Calculated properties

r²SCAN+rVV10 predicts that Cu5Se3 [P21/c] has a unit cell volume of 536.6 Å³, a number of formula units Z of 4 and a volume per atom of 16.77 Å³.
r²SCAN predicts that tetragonal Mg2Ir5SnSi2 [P4/mbm] has a unit-cell volume of 309.2 Å³ and a number of formula units Z of 2.
GGA-PBE predicts that orthorhombic V3Os3GeSi2 [Ima2] has a cell volume V of 508.7 Å³, a number of formula units Z of 4 and a volume per atom of 14.13 Å³.
GGA-PBEsol gives Mo3Ru2Cu3 [P-4m2] a unit cell volume of 107.6 Å³ and a number of atoms in the cell of 8.
rev-vdW-DF2 gives trigonal arsenic(III) selenide [P-3m1] a unit cell volume (5 atoms) of 118.0 Å³.
r²SCAN+U predicts that orthorhombic BaVOF4 [Fdd2] has a volume of the unit cell of 1602 Å³ and a number of atoms in the cell of 112.
GGA-PBEsol predicts that trigonal NbMoSi2C4 [P3m1] has a cell volume V of 94.62 Å³ and a number of formula units Z of 1.
GGA-PBE gives HgCd2S3 [P63mc] a unit cell volume (Z = 2) of 316.8 Å³.
GGA-PBEsol predicts that LuIn3 [Pm-3m] has a unit cell volume (4 atoms) of 91.76 Å³.
r²SCAN predicts that orthorhombic PbSi5C6 [Pmm2] has a unit-cell volume (12 atoms) of 136.7 Å³ and a volume per atom of 11.39 Å³.
r²SCAN+rVV10 predicts that trigonal Zr3S5Te [P3m1] has a unit-cell volume (Z = 1) of 217.2 Å³ and a volume per atom of 24.13 Å³.
r²SCAN predicts that tetragonal Li4TaO4 [I4/m] has a unit-cell volume of 190.1 Å³ and a number of formula units Z of 2.
r²SCAN gives RbLiSi2O5 [P21] a conventional cell volume of 243.7 Å³ and a number of atoms in the cell of 18.
optB88-vdW gives tetragonal LiLaZn4Ge4 [P4mm] a volume of the unit cell of 199.6 Å³, a number of formula units Z of 1 and a volume per atom of 19.96 Å³.
PET-OMat-S (machine-learned potential) gives Fe2O3 [R-3c] a volume of the unit cell (hexagonal axes) of 318.8 Å³ and a number of formula units Z of 6.
DFT-LDA gives monoclinic Y4AsO4Cl [P2/m] a conventional cell volume (10 atoms) of 162.5 Å³ and a volume per atom of 16.25 Å³.
MACE-MPA-0+D3(BJ) (machine-learned potential) gives CaSrSn2O6 [P4/mmm] a unit cell volume (10 atoms) of 134.2 Å³.
r²SCAN predicts that Nb2V3Sb4 [C2/m] has a unit cell volume of 364.7 Å³, a number of atoms in the cell of 18 and a volume per atom of 20.26 Å³.
r²SCAN predicts that hexagonal La2IrGe3 [P6/mmm] has a volume of the conventional unit cell of 275.6 Å³ and a number of atoms in the cell of 12.
PBE+U gives monoclinic Li2Fe3SbO8 [Cc] a unit cell volume (56 atoms) of 605.9 Å³ and a volume per atom of 10.82 Å³.
GGA-PBE gives monoclinic Cu2CdHfO4 [C2/m] a cell volume of 234.2 Å³ and a number of formula units Z of 2.
GGA-PBEsol gives TiNbCP [R3m] a cell volume V (hexagonal axes) of 154.7 Å³ and a number of atoms in the cell of 12.
r²SCAN predicts that rhombohedral AgPaO3 [R-3c] has a unit-cell volume (hexagonal axes, 30 atoms) of 444.6 Å³ and a volume per atom of 14.82 Å³.
GGA-PBE gives tetragonal Mn2AuZn [P4/mmm] (remark: not the ground state) a unit cell volume (Z = 1) of 61.54 Å³ and a volume per atom of 15.39 Å³.
GGA-PBEsol gives ZrTiO4 [C2/m] a cell volume (24 atoms) of 304.6 Å³.
HSE12s predicts that Mg4IrAuIn2 [P-6m2] has a unit cell volume of 160.0 Å³ and a number of atoms in the cell of 8.
PET-OMAD-S (machine-learned potential) gives tetragonal cuprous mercuric iodide [P-42m] a unit-cell volume (7 atoms) of 225.5 Å³.
r²SCAN+rVV10 predicts that rhombohedral CdI [R3m] has a conventional cell volume (hexagonal axes) of 443.5 Å³ and a number of atoms in the cell of 12.
r²SCAN predicts that orthorhombic vanadium monohydride [Cccm] has a cell volume of 62.79 Å³ and a number of formula units Z of 4.
GGA-PBEsol predicts that A15 Cr3Ir has a volume of the conventional unit cell (8 atoms) of 96.77 Å³.
GGA-PBEsol predicts that trigonal Au3CuIn2Sn6 [P-3m1] has a unit cell volume of 285.2 Å³ and a number of formula units Z of 1.
GGA-PBEsol gives chalcopyrite magnesium silicon nitride a cell volume V (Z = 4) of 169.8 Å³ and a volume per atom of 10.61 Å³.